Calculated properties

At the r²SCAN+rVV10 level, amorphous Si$_{0.94}$Al$_{0.06}$O$_{1.609}$N$_{0.24}$ (remark: a learned potential made the glass) shows a phonon entropy S$_{ph}$ (T = 300 K) of 1.59 k_B per atom and a zero-point vibrational energy (ZPVE) of 105 meV per atom.
According to r²SCAN, Pd7PtCu4 [P-1] has a convex hull distance ΔE$_{hull}$ of 23 meV per atom, an energy of cohesion of 4.24 eV atom⁻¹, a total DOS at the Fermi energy of 1.09 per eV per atom, a bare Sommerfeld coefficient of 31.0 mJ/(mol K²), a D$_{calc}$ of 11.86 g/cm3 and a formation enthalpy with spin-orbit coupling of -0.074 eV atom⁻¹.
According to PBEsol+DMFT, FeCo [R-3m] has an electronic specific heat coefficient of 19.356 mJ/(mol K²).
According to PBEsol+DMFT, Ru$_2$Si [Fm$\bar{3}$m] has an electronic specific heat coefficient of 9.804 mJ/(mol K²).